Calculated properties

FeTe2 (space group Pa-3) by r2SCAN+rVV10 => total spin moment 0.00 μB per formula unit
La3Ni (space group Pnma) by DFT-PBE => total spin moment 0.00 μB per formula unit
Mn2ZrO6 (space group Pbcn) by DFT-r2SCAN => total spin moment 0.00 μB per formula unit
PaRuGe (space group Pnma) by DFT-r2SCAN => total spin moment 0.00 μB per formula unit